First-principles data

Calculations on orthorhombic Sc₃InS (space group Pnma) with r2SCAN yield a density of states at the Fermi level of 0.62 per eV per atom.
Calculations on cubic Ba₂NdIrO₆ (space group Fm3̄m) with r2SCAN yield a density of states at the Fermi level of 0.30 per eV per atom.
Calculations on orthorhombic Ca₃Ga₈Al₃ (space group Immm) with r2SCAN yield a density of states at the Fermi level of 0.31 per eV per atom.
Calculations on orthorhombic NiSnTe (space group Pca2₁) with r2SCAN yield a density of states at the Fermi level of 0.21 per eV per atom.
With r2SCAN, we obtain for tetragonal VPt₉Al₂ (space group P4/mmm) a density of states at the Fermi level of 0.62 per eV per atom.
With r2SCAN, we obtain for Zr2TiBi (space group P4/mmm) a density of states at the Fermi level of 0.57 per eV per atom.
With r2SCAN, we obtain for hexagonal Fe₃RhIr₃ (space group P6₃/m) a density of states at the Fermi level of 0.74 per eV per atom.
Calculations on YSc3Al8 (space group R3m) with r2SCAN yield a density of states at the Fermi level of 0.57 per eV per atom.
Calculations on monoclinic Ca₄Au₅Zn₃ (space group Pm) with r2SCAN yield a density of states at the Fermi level of 0.49 per eV per atom.
With r2SCAN+rVV10, we obtain for MnPtTe4 (space group C2/m) a density of states at the Fermi level of 0.32 per eV per atom.
Calculations on Ca2Ga2Si (space group C2/m) with r2SCAN yield a density of states at the Fermi level of 0.23 per eV per atom.
With r2SCAN, we obtain for hexagonal CaPt₄B (space group P6/mmm) a density of states at the Fermi level of 0.44 per eV per atom.
With r2SCAN, we obtain for hexagonal CoSe a density of states at the Fermi level of 0.51 per eV per atom.
With r2SCAN, we obtain for trigonal Ag₆AlF₈ (space group P3̄m1) a density of states at the Fermi level of 0.093 per eV per atom.
With r2SCAN, we obtain for CaCuSn3 (space group Cmmm) a density of states at the Fermi level of 0.30 per eV per atom.
With r2SCAN, we obtain for tetragonal BaMgRh (space group P4/nmm) a density of states at the Fermi level of 0.54 per eV per atom.
With r2SCAN, we obtain for hexagonal CePt₅ (space group P6/mmm) a density of states at the Fermi level of 0.97 per eV per atom.
Calculations on tetragonal MnBe₁₂ (space group I4/mmm) with r2SCAN yield a density of states at the Fermi level of 0.18 per eV per atom.
With r2SCAN, we obtain for hexagonal SrCaSn (space group P6₃/mmc) a density of states at the Fermi level of 0.083 per eV per atom.
Calculations on tetragonal VFe₂Ni (space group P4/mmm) with r2SCAN yield a density of states at the Fermi level of 0.51 per eV per atom.
Calculations on Ca2Cu2Si (space group C2/c) with r2SCAN yield a density of states at the Fermi level of 0.25 per eV per atom.
With r2SCAN, we obtain for orthorhombic HfTaMo (space group Imma) a density of states at the Fermi level of 0.98 per eV per atom.
Calculations on ScVSi (space group P4/nmm) with r2SCAN yield a density of states at the Fermi level of 0.50 per eV per atom.
Calculations on tetragonal CaAu₂GaAl (space group P4/nmm) with r2SCAN yield a density of states at the Fermi level of 0.38 per eV per atom.
With r2SCAN, we obtain for tetragonal ScCo₂B₂C (space group I4/mmm) a density of states at the Fermi level of 0.34 per eV per atom.
Calculations on infinite-layer LaNiO₂ with r2SCAN+U yield a density of states at the Fermi level of 0.11 per eV per atom.
With r2SCAN, we obtain for orthorhombic BaAgZn₂ (space group Cmcm) a density of states at the Fermi level of 0.50 per eV per atom.
Calculations on monoclinic Y₂Mo₃Ge₄ (space group P2₁/c) with r2SCAN yield a density of states at the Fermi level of 0.35 per eV per atom.
Calculations on monoclinic Hg₃Se₂S (space group Cc) with r2SCAN+rVV10 yield a density of states at the Fermi level of 0.006 per eV per atom.
With r2SCAN, we obtain for orthorhombic NaBeMnSe₃ (space group Cmcm) a density of states at the Fermi level of 0.23 per eV per atom.
With r2SCAN+rVV10, we obtain for monoclinic Rb₃Np₃SnSe₈ (space group P2/m) a density of states at the Fermi level of 0.19 per eV per atom.
Calculations on orthorhombic Sb₃Te (space group Pmm2) with r2SCAN+rVV10 yield a density of states at the Fermi level of 0.51 per eV per atom.